{"formula": "monoclinic Ta3NbO5 (tantalum niobium oxide)", "sg": "Cm", "case": "at the lattice parameters of Ta3NbN5", "xc": "PBEsol+DMFT", "γ [mJ/(mol K²)]": 7.695}
{"formula": "tetragonal Co5CuGa4 intermetallic", "sg": "P4/mmm", "xc": "PBEsol+DMFT", "γ [mJ/(mol K²)]": 21.98}
{"formula": "tetragonal V8Pt intermetallic", "sg": "I4/mmm", "xc": "PBEsol+DMFT", "γ [mJ/(mol K²)]": 27.360}
{"formula": "ScTiO", "sg": "P4/nmm", "case": "(110) surface, 6.6 Å film", "xc": "PBEsol+DMFT", "γ [mJ/(mol K²)]": 8.133}
{"formula": "cubic perovskite SrNbO3", "sg": "Pm-3m", "case": "at 5 GPa", "xc": "PBEsol+DMFT", "γ [mJ/(mol K²)]": 3.920}
{"formula": "tetragonal Sc2NiIn intermetallic", "sg": "P4/mmm", "case": "(110) surface plane, slab thickness = 4.5 Å", "xc": "PBEsol+DMFT", "γ [mJ/(mol K²)]": 7.388}
{"formula": "rhombohedral CoNi3Ag4 intermetallic", "sg": "R3m", "xc": "PBEsol+DMFT", "γ [mJ/(mol K²)]": 140.24}
{"formula": "BaRh2AsP", "sg": "I4mm", "xc": "PBEsol+DMFT", "γ [mJ/(mol K²)]": 8.910}
{"formula": "monoclinic Cr2CoIrC (chromium cobalt iridium carbide)", "sg": "C2/m", "xc": "PBEsol+DMFT", "γ [mJ/(mol K²)]": 15.125}
{"formula": "hexagonal SnVTe4 (tin vanadium telluride)", "sg": "P-6m2", "xc": "PBEsol+DMFT", "γ [mJ/(mol K²)]": 28.686}
{"formula": "TiTaAl2", "sg": "Cmmm", "xc": "PBEsol+DMFT", "γ [mJ/(mol K²)]": 7.588}
{"formula": "trigonal Fe3Al2Ge (iron aluminum germanide)", "sg": "P-3m1", "case": "at the lattice parameters of Fe3Al2Si", "xc": "PBEsol+DMFT", "γ [mJ/(mol K²)]": 22.164}
{"formula": "hexagonal TaVSi (tantalum vanadium silicide)", "sg": "P-62m", "xc": "PBEsol+DMFT", "γ [mJ/(mol K²)]": 13.317}
{"formula": "cubic NbRu2Zn intermetallic", "sg": "Fm-3m", "xc": "PBEsol+DMFT", "γ [mJ/(mol K²)]": 9.116}
{"formula": "hexagonal TmNiGe (thulium nickel germanide)", "sg": "P63/mmc", "case": "at the lattice parameters of TmAuGe", "xc": "PBEsol+DMFT", "γ [mJ/(mol K²)]": 6.174}
{"formula": "Ta3TiC2Pb2", "sg": "P3m1", "xc": "PBEsol+DMFT", "γ [mJ/(mol K²)]": 8.144}